| formula | space group | case | theory | result |
|---|---|---|---|---|
| AuSbSe | Pc, monoclinic | - | r2SCAN+rVV10 | energy above hull 47 meV/atom; cohesive energy 3.23 eV/atom; density 8.47 g/cm³; formation energy with spin-orbit coupling -0.124 eV/atom |
| La2TeF4(0001) slab | R-3m, rhombohedral | F-terminated, with F and La beneath | r²SCAN | outer atoms move out from slab middle (F) -0.09 Å |